## Ru2RhAgAl6 [Amm2]
DFT-HSE06 results
unit-cell volume (Z = 2): 280.8 Å³
volume per atom: 14.04 Å³

## Zr3NbMo2N6 [Cm]
DFT-PBEsol results
unit-cell volume (Z = 2): 268.7 Å³